Computed values

crystal; symmetry; functional; nearest neighbours (Co–F) [Å]; nearest neighbours (In–F) [Å]; nearest neighbours (Rb–F) [Å]
RbCoInF6; C2/c; r2SCAN+U; 1.96; 2.06; 2.80